First-principles data

When monoclinic InGaAlAs3 (Cm, no. 8) is calculated with PBE+D3(BJ), the unit-cell volume (12 atoms) is 296.8 Å³.
When CeCu2Sn2 (I4/mmm) is calculated with MS1, the volume of the conventional unit cell is 208.8 Å³ and the number of formula units Z is 2.
When rhombohedral Ga5PAs4 (R3m, no. 160) is calculated with SevenNet-0+D3(BJ) (machine-learned potential), the unit cell volume (hexagonal axes) is 668.9 Å³ and the number of atoms in the cell is 30.
We ran rev-vdW-DF2 on rhombohedral As2S2Te (R3m, no. 160) and found that its cell volume (hexagonal axes) is 342.3 Å³ and its number of atoms in the cell is 15.
We ran CHGNet 0.3.0 (machine-learned potential) on cubic TiGe (F-43m, no. 216) and found that its unit-cell volume is 207.6 Å³ and its number of atoms in the cell is 8.
We ran DFT (r2SCAN) on monoclinic Sr2Cd4AlInSi2 (C2, no. 5) and found that its conventional cell volume is 477.8 Å³ and its number of atoms in the cell is 20.
We ran LAK on Nb6TiPt (Pm-3) and found that its unit cell volume (Z = 1) is 146.7 Å³ and its volume per atom is 18.33 Å³.
We ran DFT (r2SCAN) on triclinic ZnCdSn2P3As (P1, no. 1) and found that its cell volume V is 197.4 Å³, its number of atoms in the cell is 8 and its volume per atom is 24.68 Å³.
When Mg3CdZn2O6 (P1) is calculated with DFT (PBEsol), the cell volume is 150.2 Å³ and the number of formula units Z is 1.
When monoclinic AcI3 (P21/m, no. 11) is calculated with r2SCAN+rVV10, the volume of the unit cell is 346.4 Å³ and the number of atoms in the cell is 8.
We ran optB88-vdW on Mg (Fm-3m) and found that its cell volume V (4 atoms) is 91.33 Å³ and its volume per atom is 22.83 Å³.
When ThCr2Si2-type LaCo2Si2 (I4/mmm) is calculated with DFT (PBEsol), the cell volume V is 155.6 Å³ and the number of atoms in the cell is 10.
When orthorhombic WTi3O8 (Cmmm, no. 65) is calculated with RPBE, the volume of the unit cell is 267.4 Å³ and the number of atoms in the cell is 24.
When orthorhombic HfAu4Zn (Cmmm, no. 65) is calculated with PET-MAD-S 1.6 (machine-learned potential), the unit cell volume is 210.7 Å³ and the number of formula units Z is 2.
We ran LAK on Pd3CuGa2 (P4/mmm) and found that its unit cell volume (Z = 1) is 89.62 Å³ and its volume per atom is 14.94 Å³.
When orthorhombic RhNiMgIn (Pmmm, no. 47) is calculated with r2SCAN+rVV10, the unit-cell volume (Z = 1) is 59.39 Å³.
We ran PET-OMAD-S (machine-learned potential) on tetragonal Y4AlBi5 (I4/m, no. 87) and found that its cell volume V (20 atoms) is 593.6 Å³.
We ran rev-vdW-DF2 on AlPSiS (P3m1) and found that its volume of the unit cell (Z = 1) is 85.02 Å³.
When monoclinic MgHg2Br6 (C2/m, no. 12) is calculated with r2SCAN+rVV10, the unit cell volume is 542.5 Å³ and the number of formula units Z is 2.
We ran HSEsol on rhombohedral SnSi9 (R3m, no. 160) and found that its volume of the unit cell (hexagonal axes) is 632.4 Å³ and its number of formula units Z is 3.
When rhombohedral GeSiC2 (R3m, no. 160) is calculated with PET-MAD-S 1.6+D3(BJ) (machine-learned potential), the unit cell volume (hexagonal axes, 12 atoms) is 132.3 Å³.
We ran PET-MAD-S 1.6 (machine-learned potential) on hexagonal MgRhSi (P-62m, no. 189) and found that its volume of the conventional unit cell (Z = 3) is 136.2 Å³.
When orthorhombic CsCdMnF6 (Imma, no. 74) is calculated with PBE+U, the unit-cell volume (Z = 4) is 659.9 Å³ and the volume per atom is 18.33 Å³.
When olivine Tm2ZnS4 is calculated with hybrid DFT (HSE06), the volume of the unit cell is 649.3 Å³ and the number of formula units Z is 4.